Simulation summary

At the DFT (LDA) level, a sheet of SiP (two layers, turned 180°, P over Si) shows an ionization potential (IP) of 5.57 eV. At the DFT-r2SCAN level, TiRb₃OF₅ [I4mm] shows an atomic volume of 18.8 Å^3/atom. According to DFT-HSE06, NbHf₂N [Cmmm] has an atomic volume of 16.4 Å^3/atom. At the r²SCAN + SOC level, CB electrons in BeCd₃Se₄ [P4̄3m] shows a peak thermoelectric power factor per relaxation time at 300 K of 1.5 ×10¹⁰ W/(m K² s), a peak thermoelectric power factor per relaxation time at 600 K of 4.1 ×10¹⁰ W/(m K² s) and a peak thermoelectric power factor per relaxation time at 900 K of 7.3 ×10¹⁰ W/(m K² s). According to HSE06 + SOC, SnLaBa₂S₅ [Cmc2₁] has a Seebeck coefficient S_c of the undoped material at 300 K of 15 μV K⁻¹, a Seebeck coefficient S_c of the undoped material at 600 K of 27 μV K⁻¹ and a Seebeck coefficient S_c of the undoped material at 900 K of 28 μV K⁻¹. At the DFT-r2SCAN level, LaMoO5 [P21/c] shows an atomic volume of 16.4 Å^3/atom. At the DFT-HSE06 level, SmKF₄ (101) [Pnma] (F termination above half a layer of F, K, half a layer of F and Sm, from the bulk band edges) (remark: 4f levels left out) shows an E_vac − E_CBM of -0.22 eV. At the r²SCAN with HSE06 band edges level, substitutional La on the Ba site (La_{Ba}) in double perovskite MoZnBa₂O₆ (remark: further charges may be stable) shows a 0–0 transition energy for hole capture starting from charge state 0 of 3.05 eV, an E_rel (h⁺ capture at q = 0) of 0.83 eV, a mean phonon energy ħω for hole capture at q = 0 of 70 meV, a lower-bound Huang-Rhys factor for capture of a hole by the defect with charge 0 of 11.9, a classical barrier height E_b for nonradiative h⁺ capture at q = 0 of 1.47 eV and a peak emission energy E_em for hole capture at charge 0 (if radiative) of 2.21 eV. At the r²SCAN+U level, a neutral vacancy on the Mo sublattice (V_{Mo}) in Mo₂Y₅O₁₂ [C2] shows a change in total cell magnetization due to one vacancy of -2 μ_B. At the r²SCAN+rVV10 with HSE06 band edges level, interstitial H (Hᵢ) in PrOBr (praseodymium oxybromide) [P4/nmm] (in the growth limit that most favours this defect) shows a defect formation energy at mid-gap of 1.60 eV. According to DFT-r2SCAN, the Ti₃Pt₅/GaAs(001) interface has an interface energy per unit area of 0.89 J/m². According to DFT-r2SCAN, Al₅PtRhLa [Imm2] has a mean La Bader volume of 22.8 Å^3, a mean Rh Bader volume of 35.1 Å^3, a mean Pt Bader volume of 37.0 Å^3 and a mean Al Bader volume of 10.6 Å^3. According to DFT-HSE06, Y₂Br₂F [C2/m] has a calculated E_gap of 1.05 eV. According to DFT-HSE06, a neutral vacancy on the O sublattice (V_{O}) in Ag₄SiO₄ (silver orthosilicate) [P4₂/n] (O-rich growth conditions) has a formation energy of 3.21 eV. At the r²SCAN+U level, IrMnCa₂O₆ [P2₁/m] shows an atomic volume of 11.4 Å^3/atom. According to DFT-r2SCAN, Zn₄MgLa₃ [R3̄m] has an imaginary part of the dielectric constant due to interband transitions at 3 eV of 8.2 and an imaginary part of the dielectric constant due to interband transitions at 5 eV of 6.6. At the DFT-r2SCAN level, AuCuPtTi [I4̄m2] shows a CIE 1976 lightness of 80, a colour parameter a* of -2, a yellowness (b*) of 2 and a CIE 1976 a,b chroma of 3. At the DFT-r2SCAN level, KSn2(PO4)3 [R-3] shows a 11 component of the elastic stiffness tensor in Voigt notation of 107 GPa, a 12 component of the elastic stiffness tensor in Voigt notation of 9.7 GPa, a 13 component of the elastic stiffness tensor in Voigt notation of 45.6 GPa, a 33 component of the elastic stiffness tensor in Voigt notation of 160 GPa, a 44 component of the elastic stiffness tensor in Voigt notation of 64.9 GPa and a 14 component of the elastic stiffness tensor in Voigt notation of -7.1 GPa. At the DFT-r2SCAN level, PtNiCo₂N [P4/mmm] shows a CIE 1976 lightness of 80, a colour parameter a* of -2, a yellowness (b*) of 10 and a CIE 1976 a,b chroma of 10. At the DFT-r2SCAN level, HfMg₆O₈ [Fm3̄m] (remark: doubtful) shows a calculated minimum vertical band gap of 5.345 eV. At the DFT-HSE06 level, C₁₆H₁₈FNO₂ [C2] shows a calculated E_g^dir of 5.11 eV and a calculated SOC-corrected band gap of 5.06 eV. According to WC, NbV2Si6 [C222] has a calculated E_gap of 0.00 eV. According to PBE0, a Li–vacancy defect pair (Li_{Zn}–V_{In}) in InGaZnO₄ (IGZO) [P2/m] (ordered alloy phase) (remark: the host may rearrange around Li_Zn–v_In(-1); Li_Zn–v_In can rearrange into a lower defect) has a (-3/-1) level relative to the valence band maximum of 2.11 eV. According to DFT-r2SCAN, In₂Au₈Mg [C2/m] has a principal EFG component V_zz at the Mg site of -0.43 ×10²¹ V/m², a magnesium electric field gradient (EFG) asymmetry parameter of 0.62, an absolute value of eQV_zz/h at the magnesium nucleus of 2.08 MHz, a maximum magnesium nuclear quadrupole resonance (NQR) frequency of 0.587 MHz, a principal EFG component V_zz at the In site of -5.94 ×10²¹ V/m² and an indium electric field gradient (EFG) asymmetry parameter of 0.94. According to DFT-r2SCAN, Tl₃AsSe₃ (thallium arsenic selenide) [R3m] has a bulk elastic modulus of 19 GPa. At the r²SCAN+rVV10 level, SrO(100) deposited on rhombohedral LaAlO₃(101̄4), lattice match 2 shows a work of separation W_sep of 0.759 J/m², a minimum interfacial distance of 2.38 Å and an interface dipole potential of -1.40 eV. At the DFT-r2SCAN level, In₉Co₂Ca [P6/mmm] shows an atomic volume of 22.8 Å^3/atom. According to DFT-PBEsol, Ta₂ZrHfSi₂ [Fmm2] has a lowest optical phonon frequency at Γ (imaginary shown as negative) of 115.8 cm-1, a λ_e-ph of 0.363 and an electron mean free path at 300 K of 5.648 nm. At the r²SCAN+rVV10 level, C₁₂H₁₂Cu₂O₄S₄ [P2₁/c] shows a hole band mass in a direction inclined at 9° to [100] of 20 m_e and a hole mass transverse to that direction of 28 m_e. At the DFT-r2SCAN level, Sc₄O (041) [Cmce] shows an E_surf of 1.24 J/m². According to EAM (force field), CuPdPtMo [F4̄3m] (remark: doubtful: the cell is unstable against strain in DFT) has a bulk elastic modulus of 159 GPa. According to r²SCAN+U, a neutral O vacancy in Bi2MgMnO6 [R3] (O-rich) has a formation energy of 2.99 eV.